Simulation summary

At the PET-OMAD-S (machine-learned potential) level, Sc$_{2}$Hf$_{6}$AsP$_{3}$ [Amm2, no. 38] shows an energy of formation of -0.95 eV/atom.
At the HSE06+SOC level, the InP/Ga$_{0.375}$In$_{0.625}$As heterojunction grown on GaAs$_{0.1875}$Sb$_{0.8125}$(001) shows an electron barrier from the first layer into the second of -0.419 eV, a hole barrier from the first layer into the second of -0.367 eV, a computed first layer's gap of 1.127 eV and a computed second layer's gap of 0.342 eV.
At the r2SCAN meta-GGA level, La$_{2}$YRu [Cmcm, no. 63] shows a field gradient Vzz (Ru) of -4.52 ×10²¹ V/m², a field gradient's asymmetry (Ru) of 0.54, a quadrupole coupling size (Ru) of 50.3 MHz and a highest NQR line (Ru) of 14.4 MHz.
At the r2SCAN meta-GGA level, KIO$_{2}$F$_{2}$ [Pca2$_{1}$, no. 29] shows a gap slope with pressure of -114 meV/GPa, a computed gap slope with log volume of 2.58 eV, a computed least direct gap slope with log volume of 2.61 eV and a hydrostatic bulk modulus of 22.6 GPa.
At the r2SCAN+U level, Cu$_{2}$MnV$_{3}$(PO$_{4}$)$_{6}$ [P1, no. 1] shows a density of 3.50 g/cm³.
At the r2SCAN shifted to the HSE06 gap+SOC level, Fr$_{2}$PbBr$_{2}$Cl$_{2}$ [I4/mmm, no. 139] shows a computed onset above band gap of 0.00 eV, an onset of direct absorption at 10 per μm of 3.72 eV, a direct absorption at 589 nm of 0.00 per μm and an efficiency of an ideal solar cell 0.5 μm thick by direct absorption of 15.5 %.
At the r2SCAN meta-GGA level, MnFe$_{2}$Sn$_{3}$ [Cmmm, no. 65] shows a colour CIELAB (L*) of 78, a colour CIELAB (a*) of -2, a colour CIELAB (b*) of 8 and a colour CIELAB (C*) of 8.
According to r2SCAN meta-GGA, Ca$_{3}$Pd$_{3}$TlPb$_{2}$ [Amm2, no. 38] has an electrons per atom (filled shells, Pb 6s) of 1.7, a band centre from the Fermi level (filled shells, Pb 6s) of -8.80 eV, an electrons per atom (filled shells, Pb 6p) of 3.1 and a band centre from the Fermi level (filled shells, Pb 6p) of -2.43 eV.
At the r2SCAN with HSE06 band edges level, the H$_\text{i}$ defect in thortveitite (Sc$_{2}$Si$_{2}$O$_{7}$) [C2/m, no. 12] (optimal growth conditions for forming the defect) shows a formation energy with Fermi level at valence band top (charge +1) of -2.09 eV and a formation energy with Fermi level at valence band top (charge -1) of 6.83 eV.
At the r2SCAN meta-GGA level, an InNiSb(110) slab [F$\bar{4}$3m, no. 216] (thickness t = 8.7 Å) shows a mean distance to the nearest neighbour of 2.613 Å, a distance between the film's outermost nuclei of 6.893 Å and a shortest distance between two atoms of 2.529 Å.
At the r2SCAN+rVV10 level, BaYAlSe4 [P21/m] shows an energy above hull of 64 meV/atom, a cohesive energy of 4.87 eV/atom and a density of 4.88 g/cm³.
According to r2SCAN meta-GGA, TaAlGe [I4mm, no. 107] (using the WAlGe cell parameters) has a density of states within about 0.2 eV of the Fermi level of 0.701 states/eV per atom and a mean Fermi velocity of 4.002 10⁵ m/s.